According to DFT (r2SCAN), monoclinic PdRh$_2$RuLa$_8$ (P2/m) has a mean Bader basin volume V$_{Bader}$ of La of 31.8 Å^3, a mean Bader basin volume V$_{Bader}$ of Ru of 35.5 Å^3, a mean Bader basin volume V$_{Bader}$ of Rh of 36.0 Å^3 and a mean Bader basin volume V$_{Bader}$ of Pd of 37.5 Å^3.

According to r2SCAN+U, monoclinic Co$_2$TeO$_3$ (C2/c) has a modulus of elasticity in shear of 19.7 GPa, an elastic modulus (E) of 52.2 GPa, a Poisson's ratio σ of 0.32, a density of 5.79 g/cm^3, a bulk modulus B of 23.1 GPa and a universal anisotropy of 18.

At the DFT (r2SCAN) level, rhombohedral Pd$_4$MgSc$_3$ (R$\bar{3}$m) shows an ε$_2$ at 0.5 eV excluding the intraband (Drude) term of 77, an ε$_2$ at 0.75 eV excluding the intraband (Drude) term of 30, an ε$_2$ at 1 eV excluding the intraband (Drude) term of 13, an ε$_2$ at 1.25 eV excluding the intraband (Drude) term of 7.7, an ε$_2$ at 1.5 eV excluding the intraband (Drude) term of 6.0 and an ε$_2$ at 2 eV excluding the intraband (Drude) term of 4.9.

At the r2SCAN+rVV10 level, trigonal Mn$_5$Te$_8$ (P$\bar{3}$m1) shows a Mn 3d projected DOS at the Fermi level (states/eV per Mn atom) of 0.18, a Te 5s projected DOS at the Fermi level (states/eV per Te atom) of 0.008 and a Te 5p projected DOS at the Fermi level (states/eV per Te atom) of 0.45.

At the r2SCAN+rVV10 with HSE06 band edges level, the Fd$\bar{3}$m Si(100)/R$\bar{3}$m CuRhO$_2$(01$\bar{1}$2) heterointerface shows a band offset VBM(Si) − VBM(CuRhO$_2$) of 0.616 eV and a band offset CBM(Si) − CBM(CuRhO$_2$) of -0.559 eV.

According to DFT (r2SCAN), RbAuO (I4/mmm) (at 300 K) has a frequency at 50% cumulative lattice thermal conductivity for 100 nm grains of 32 cm-1 and a frequency at 90% cumulative lattice thermal conductivity for 100 nm grains of 75 cm-1.

At the r2SCAN+rVV10 and r2SCAN level, Ca4BiSbO (I4mm) shows a largest thickness-shear coupling k² of 8.4 %, a maximum clamped-film piezoelectric constant e$_{31}$,f of 0.66 C/m2 and an energy harvesting figure of merit in the optimum orientation of 2.2 GPa.

At the HISS level, the (11-20) surface of CsLaSTe (R3m) (11.2 Å film) shows a surface EA of 1.96 eV.

At the r2SCAN with HSE06 band edges level, Si vacancy in X2-Y2SiO5 (C2/c) (in the growth that favours it most) shows an E$_{form}$ (E$_F$ at midgap) of 4.31 eV.

According to WC, SnSi4CGe4 (P1) (remark: doubtful: it includes the strain energy of another functional's geometry) has an enthalpy of mixing ΔH$_{mix}$ from the I$\bar{4}$ end members Si$_5$CGe$_4$ and Sn$_5$CGe$_4$ of 8.257 meV/atom.

At the r2SCANh level, monoclinic Zn$_3$TeSe$_2$ (Cc) shows a net magnetization of 0.00 μB/atom.

At the r2SCAN+rVV10 level, Pbcn FeAl$_3$Si$_2$(100) on a P6$_3$/mmc Mg(10$\bar{1}$1) substrate shows a work of separation W$_{sep}$ of 1.67 J/m², a shortest distance across the interface of 2.61 angstrom and a CPD of 0.71 eV.